{"compound": "monoclinic K3Pr2PmO6", "space_group": "C2/m", "method": "r²SCAN", "Pm–O nearest-neighbor distance [Å]": 2.40, "Pr–O nearest-neighbor distance [Å]": 2.44, "K–O nearest-neighbor distance [Å]": 2.82}